First-principles data

hybrid DFT (HSE06) predicts that Seᵢ in Al₄SnSe₇ in Pc, No. 7 has a transition level (0/2+) above Ev of 0.72 eV, a transition level (0/2+) below Ec of 2.49 eV, an acceptor level (-/0) above Ev of 1.83 eV, an acceptor level (-/0) below Ec of 1.38 eV, a double acceptor level (2-/-) above Ev of 2.08 eV and a double acceptor level (2-/-) below Ec of 1.13 eV. hybrid DFT (HSE06) gives Vac(O) in rutile germania (remark: further charges may be stable) a transition level (0/2+) above Ev of 2.56 eV and a transition level (0/2+) below Ec of 1.19 eV. hybrid DFT (HSE06) predicts that the P(Te)-Vac(Te) associate in cubic cadmium telluride (remark: the host may rearrange around P_Te–v_Te(-1)) has a transition level (-/+) above Ev of 1.35 eV and a transition level (-/+) below Ec of 0.16 eV. r²SCAN with HSE06 band edges predicts that Li(Mg) in CaMgGe in Pnma, No. 62 (remark: Its formation energy is below zero at every Fermi level, so either the crystal takes up this defect in bulk, or a competing phase that would limit it isn't listed) has an acceptor level (-/0) above Ev of 0.01 eV and an acceptor level (-/0) below Ec of 0.28 eV. r²SCAN with HSE06 band edges gives N(Se) in beta-LiAsSe₂ (site 4a at 0.26 0.29 0.28) an acceptor level (-/0) above Ev of 0.47 eV and an acceptor level (-/0) below Ec of 0.81 eV. hybrid DFT (HSE06) gives Oᵢ in CaZn₃O₄ in Cm, No. 8 a donor level (0/+) above Ev of 0.84 eV, a donor level (0/+) below Ec of 2.18 eV, a transition level (2-/0) above Ev of 2.53 eV and a transition level (2-/0) below Ec of 0.50 eV. hybrid DFT (HSE06) predicts that Seᵢ in As₂SeS₂ in P2₁/c, No. 14 (remark: further charges may be stable) has a transition level (0/2+) above Ev of 0.21 eV and a transition level (0/2+) below Ec of 1.58 eV. DD-RSH-CAM gives Sn on In's site in Sr2InTaO6 in P21/c a transition level (-/+) above Ev of 5.54 eV and a transition level (-/+) below Ec of 1.70 eV.